Computed values

compound; symmetry; system; functional; result
CoP₂RuTi; No. 119; -; r2SCAN meta-GGA; resistivity times mean free path, ρλ (along c) 8.492 10⁻¹⁶ Ω m²
Au₂GaLaZn; No. 119; -; r2SCAN meta-GGA; resistivity times mean free path, ρλ (along c) 20.24 10⁻¹⁶ Ω m²
LaNi₂P₂; No. 139; under biaxial strain of +2% in the (001) plane, other dimensions fixed; r2SCAN meta-GGA; "resistivity times mean free path, ρλ (along c) 13.10 10⁻¹⁶ Ω m²; energy relative to the unstrained cell 11.91 meV/atom; mean in-plane stress, positive in tension 5.790 GPa"
Cu₂PdSr; No. 166; in the unit cell of SrAgCu₂; DFT (PBEsol); resistivity times mean free path, ρλ (along c) 26.80 10⁻¹⁶ Ω m²